When an Al_Zn center (site 5 of 6) in trigonal ordered Cd0.25Zn0.75S0.625Te0.375 (P3m1, trigonal) (1 of 18 replaced) is calculated with BEEF-vdW, the calculated energy separation between the highest filled and lowest empty states is 0.000 eV.
When a V_In⁰ center (site 1 of 8) in trigonal ordered InP0.5As0.375Sb0.125 (P3m1, trigonal) (calculated in a cell of 48 atoms) is calculated with LDA, the calculated energy separation between the highest filled and lowest empty states is 0.000 eV.